{"formula": "tetragonal V2Ru4CuGe", "sg": "P4/mmm, #123", "xc": "r²SCAN", "rigidity modulus [GPa]": 115, "Young's modulus E [GPa]": 301}
{"formula": "cubic Ta4Ni2C", "sg": "Fd-3m, #227", "xc": "r²SCAN", "rigidity modulus [GPa]": 114, "Young's modulus E [GPa]": 297}
{"formula": "monoclinic Ba3Mg2Zn4", "sg": "C2/m, #12", "xc": "r²SCAN", "rigidity modulus [GPa]": 8.4, "Young's modulus E [GPa]": 22.7, "Poisson's ratio": 0.35, "ρ_calc [g cm⁻³]": 4.36, "bulk modulus (K) [GPa]": 23.5, "universal anisotropy index A^U": 3.2}
{"formula": "trigonal ordered ZrAs0.75P0.25", "sg": "P-3m1, #164", "xc": "r²SCAN", "rigidity modulus [GPa]": 76.3, "Young's modulus E [GPa]": 192, "Poisson's ratio": 0.26, "ρ_calc [g cm⁻³]": 6.45, "bulk modulus (K) [GPa]": 130, "universal anisotropy index A^U": 0.69}
{"formula": "tetragonal CrAuAl2", "sg": "P4/mmm, #123", "xc": "r²SCAN", "rigidity modulus [GPa]": 71.7, "Young's modulus E [GPa]": 180, "Poisson's ratio": 0.26, "ρ_calc [g cm⁻³]": 8.36, "bulk modulus (K) [GPa]": 122, "universal anisotropy index A^U": 0.26}
{"formula": "rhombohedral TlTmTe2", "sg": "R-3m, #166", "experiment": "density = 7.58 g/cm³ (α-NaFeO2 type, X-ray density)", "xc": "r2SCAN+rVV10", "rigidity modulus [GPa]": 23.0, "Young's modulus E [GPa]": 57.3, "Poisson's ratio": 0.25, "ρ_calc [g cm⁻³]": 7.85, "bulk modulus (K) [GPa]": 37.5, "universal anisotropy index A^U": 1.3}
{"formula": "tetragonal Pd5InAs", "sg": "P4/mmm, #123", "xc": "r²SCAN", "rigidity modulus [GPa]": 59.2, "Young's modulus E [GPa]": 158, "Poisson's ratio": 0.34, "ρ_calc [g cm⁻³]": 10.6, "bulk modulus (K) [GPa]": 161, "universal anisotropy index A^U": 0.35}
{"formula": "tetragonal HfAgGe", "sg": "I4/mmm, #139", "xc": "r²SCAN", "rigidity modulus [GPa]": 63.3, "Young's modulus E [GPa]": 163, "Poisson's ratio": 0.29, "ρ_calc [g cm⁻³]": 11, "bulk modulus (K) [GPa]": 129, "universal anisotropy index A^U": 0.93}